First-principles data

Compound; Space group; Theory; Result
CoNi₄Si₁₀; C2/m; DFT-PBE; unit cell volume (30 atoms) 396.7 Å³
PdFe₂CoNi₈; P4/mmm; DFT-PBE; unit cell volume (12 atoms) 137.5 Å³
ZrGaAl₂; I4/mmm; DFT-PBEsol; unit-cell volume (8 atoms) 137.7 Å³
CsCu₆O₈; P4/m; DFT-r2SCAN; volume of the conventional unit cell (15 atoms) 201.4 Å³
Cr5CoSi2; P-4m2; DFT-r2SCAN; unit-cell volume (8 atoms) 90.16 Å³
Nb₂BS₂; R3̄m; DFT-PBE; "conventional cell volume (hexagonal axes, 15 atoms) 249.1 Å³; volume per atom 16.61 Å³"
stannite Ag2CdGeSe4; I-42m; HSE06+D3; "volume of the conventional unit cell 405.9 Å³; number of atoms in the cell 16"
FeCoRhSbAs₄; Cc; r2SCAN+rVV10; cell volume (Z = 20) 2682 Å³